First-principles data

formula, symmetry, method, bulk elastic modulus [GPa]
titanium copper boride TiCuB, Cmcm, PET-OMat-S (machine-learned potential), 179
La2O2Te, P63/mmc, DFT-r2SCAN, 86
palladium vanadium fluoride PdVF6, P-1, r2SCAN+U, 30
Ti2Co2Ir2GaAl, P-4m2, DFT-r2SCAN, 210